Computed values

Task: estimate the DFT-PBEsol result for Zr5MoN (zirconium molybdenum nitride) [Fd-3m, #227].
Answer: average volume per atom 18 Å³ per atom

Task: estimate the DFT (r2SCAN) result for intermetallic Ni2Pt2Cu3 [C2/m, #12].
Answer: elastic constant C11 307 GPa, elastic constant C12 171 GPa, elastic constant C13 140 GPa, elastic constant C22 255 GPa, elastic constant C23 172 GPa and elastic constant C33 290 GPa